First-principles data

tetragonal Ca2Cu2In (P4/mbm) | r²SCAN | total magnetic moment 0.00 μB per formula unit
cubic Ca2TiRuO6 (Fm-3m) | r²SCAN (remark: another spin order may be lower) | total magnetic moment 2.0 μB per formula unit